First-principles data

We ran r2SCAN+rVV10 on CuHgSI [Pna21] and found that its P_sp is 5.5 μC/cm2, its upper bound on the polarization switching barrier is 19.2 meV atom⁻¹, its upper limit on the depth of the polar energy well is 19.2 meV atom⁻¹ and its energy difference ΔE (non-polar reference minus polar structure) is 19.2 meV atom⁻¹. We ran r²SCAN on CrW₂TeO₁₂ [P1, triclinic] and found that its P_sp is 65.1 μC/cm2, its upper bound on the polarization switching barrier is 84.1 meV atom⁻¹, its upper limit on the depth of the polar energy well is 84.1 meV atom⁻¹, its intrinsic coercive field E_c (upper bound) is 34.4 MV/cm and its energy difference ΔE (non-polar reference minus polar structure) is 84.1 meV atom⁻¹. When BaCaMgAsP [Cmc2₁, orthorhombic] is calculated with r2SCAN+rVV10, the P_sp is 16.0 μC/cm2, the upper bound on the polarization switching barrier is 49.3 meV atom⁻¹, the upper limit on the depth of the polar energy well is 49.3 meV atom⁻¹, the intrinsic coercive field E_c (upper bound) is 29.9 MV/cm and the energy difference ΔE (non-polar reference minus polar structure) is 49.3 meV atom⁻¹. We ran r²SCAN on Ga-1212 (Sr₂YCu₂GaO₇) and found that its P_sp is 22.9 μC/cm2, its upper bound on the polarization switching barrier is 42.7 meV atom⁻¹, its upper limit on the depth of the polar energy well is 42.7 meV atom⁻¹, its intrinsic coercive field E_c (upper bound) is 36.2 MV/cm and its energy difference ΔE (non-polar reference minus polar structure) is 42.7 meV atom⁻¹. When Bi₂MgZrO₆ [R3, rhombohedral] is calculated with r²SCAN, the P_sp is 107 μC/cm2, the upper bound on the polarization switching barrier is 152 meV atom⁻¹, the upper limit on the depth of the polar energy well is 38.8 meV atom⁻¹, the intrinsic coercive field E_c (upper bound) is 51.2 MV/cm and the energy difference ΔE (non-polar reference minus polar structure) is 38.8 meV atom⁻¹.